DFT results

Compound & Symmetry & Case & Functional & Remark & Result & measured \\
\hline
SrMgAsF & P4/nmm, no. 129 & - & r²SCAN & - & elastic tensor component C$_{11}$ 118 GPa; elastic tensor component C$_{12}$ 17.2 GPa; elastic tensor component C$_{13}$ 33.8 GPa; elastic tensor component C$_{33}$ 73.2 GPa; elastic tensor component C$_{44}$ 28.9 GPa; elastic tensor component C$_{66}$ 31.9 GPa & - \\
CoSn$_{2}$ & Fm-3m, no. 225 & - & r²SCAN & - & calculated E$_{g}$ (with SOC) 0.00 eV & - \\
Nd2Pt2O7 & Fd-3m & (110) surface & r²SCAN+rVV10 & a learned potential puts a cut that couldn't be used 0.15 J/m² lower; 4f levels left out & depth of the conduction band minimum below the vacuum level in semilocal DFT 3.57 eV; surface ionisation energy I at the semilocal level 4.96 eV & - \\
Rb2ZnGeSe4 & I-42m & - & r²SCAN+rVV10 & - & incompressibility 28 GPa & - \\
SrMnCuGe2 & I-4m2 & - & r²SCAN & - & volume dependence of the magnetic moment, ∂ln m/∂ln V 0.42; bulk modulus 72.1 GPa & - \\
Sc$_{2}$O$_{2}$S & P6$_{3}$/mmc, no. 194 & S$_\text{i}$ defect & r²SCAN with HSE06 band edges & - & (+/2+) CTL above the VBM 0.52 eV; (+/2+) CTL below the CBM 2.66 eV; (0/+) CTL above the VBM 0.72 eV; (0/+) CTL below the CBM 2.46 eV & - \\
NiFe & Cmmm, no. 65 & - & r²SCAN & - & lowest zone-center optical phonon frequency (negative if imaginary) 154.7 cm-1 & - \\
InAl$_{3}$P$_{2}$SbAs & Amm2, no. 38 & - & r²SCAN & - & lowest zone-center optical phonon frequency (negative if imaginary) 39.59 cm-1 & - \\
Ba$_{2}$CaO$_{2}$Cl$_{2}$ & I4/mmm, no. 139 & - & r²SCAN & - & effective mass of conduction electrons within the a–b plane 0.47 m_0; effective mass of electrons along the crystallographic c axis 0.75 m_0 & - \\
GeO$_{2}$ & C2/m, no. 12 & - & SevenNet-0 (machine-learned potential) & - & incompressibility 164 GPa & GeO2 (rutile type, P42/mnm): bulk modulus 250 GPa \\
Mo$_{2}$O$_{4}$(P$_{2}$O$_{7}$) & Pnma, no. 62 & F$_\text{O}$ defect, 4c (0.05, 0.25, 0.08) & r²SCAN with HSE06 band edges & - & E$_{ZPL}$ (hole capture, initial charge 0) 2.77 eV; Franck–Condon relaxation energy on hole trapping by the 0 charge state 0.99 eV; mean phonon energy of the q → q + 1 hole-capture transition with q = 0 98 meV; lower-bound Huang-Rhys factor for capture of a hole by the defect with charge 0 10.1; PL band maximum ħω_max for radiative capture of a VBM hole in charge state 0 1.79 eV & - \\
BaLa$_{2}$PtO$_{5}$ & P4/mbm, no. 127 & - & r²SCAN & - & mean net atomic charge of Ba from Bader analysis 1.56 e; mean net atomic charge of La from Bader analysis 2.08 e; mean net atomic charge of Pt from Bader analysis 0.70 e; mean net atomic charge of O from Bader analysis -1.28 e & - \\